Simulation summary

r2SCAN gives HgGa4P4Se (space group R3m, no. 160) a volume of the unit cell (hexagonal axes, 30 atoms) of 651.3 Å³.
r2SCAN predicts that GaP (space group P42/mnm, no. 136) has a volume of the unit cell of 170.9 Å³ and a number of formula units Z of 4.